First-principles data

Compound & Symmetry & Functional & Distance to the convex hull [meV per atom] & Cohesive energy E_c [eV per atom] & DOS at the Fermi level [per eV per atom] & Bare Sommerfeld coefficient [mJ/(mol K²)] & Mass density [g/cc] & experiment \\
\hline
intermetallic CuZn2 & Pnma & DFT-r2SCAN & 23 & 2.37 & 0.22 & 1.59 & 8.34 & CuZn2 (danbaite, cubic): density 7.36 g/cm³ (calculated from cell, X-ray) \\
Sr4MgZn3 & P4/mmm & DFT-r2SCAN & 59 & 1.78 & 0.71 & 13.44 & 3.81 & - \\